{"compound": "K2NiF4", "space_group": "I4/mmm", "method": "DFT-PBE", "unit cell volume [Å³]": 219.1, "number of atoms in the cell": 14}
{"compound": "Ca4SeS3", "space_group": "P2/c", "method": "r2SCAN+rVV10", "unit cell volume [Å³]": 377.1, "number of formula units Z": 2}
{"compound": "HgZn15Ti16O48", "space_group": "R3", "method": "r2SCANh", "unit cell volume (hexagonal axes) [Å³]": 2465, "number of formula units Z": 3}
{"compound": "BaYPd3", "space_group": "Immm", "method": "DFT (r2SCAN)", "unit cell volume (Z = 4) [Å³]": 482.6}
{"compound": "CuScTe2", "space_group": "P3m1", "method": "DFT (r2SCAN)", "unit cell volume (Z = 1) [Å³]": 103.8}
{"compound": "fcc Ar", "space_group": "Fm-3m", "method": "rVV10", "unit cell volume (4 atoms) [Å³]": 138.1}
{"compound": "ZrHf2PdSi4", "space_group": "Pm", "method": "DFT-PBEsol", "unit cell volume [Å³]": 132.2, "number of formula units Z": 1}
{"compound": "PbHgSe2", "space_group": "I-42d", "method": "DFT-PBEsol", "unit cell volume [Å³]": 539.4, "number of formula units Z": 4, "volume per atom [Å³]": 33.71}
{"compound": "hexachlorobenzene (C6Cl6)", "method": "r2SCAN+D3(BJ)", "unit cell volume (24 atoms) [Å³]": 452.9, "volume per atom [Å³]": 18.87}
{"compound": "MnSbS3", "space_group": "C2/m", "method": "r2SCAN+rVV10", "unit cell volume [Å³]": 435.8, "number of atoms in the cell": 20}
{"compound": "K6Au2IBr3", "space_group": "C2", "method": "PET-MAD-S 1.6 (machine-learned potential)", "unit cell volume [Å³]": 906.0, "number of formula units Z": 2}
{"compound": "Ni6InGaN", "space_group": "F-43m", "method": "DFT-PBEsol", "unit cell volume (36 atoms) [Å³]": 402.6}
{"compound": "R8 Si", "space_group": "R-3", "method": "DFT (LDA)", "unit cell volume (hexagonal axes) [Å³]": 418.4, "number of atoms in the cell": 24}
{"compound": "PdCo4", "space_group": "I4/m", "method": "PET-OMat-S (machine-learned potential)", "unit cell volume [Å³]": 118.6, "number of atoms in the cell": 10, "volume per atom [Å³]": 11.86}
{"compound": "CaLaPd2Al4", "space_group": "Amm2", "method": "DFT (r2SCAN)", "unit cell volume (16 atoms) [Å³]": 334.4}
{"compound": "LuNiB4", "space_group": "Cmmm", "method": "DFT (r2SCAN)", "unit cell volume (Z = 4) [Å³]": 220.6}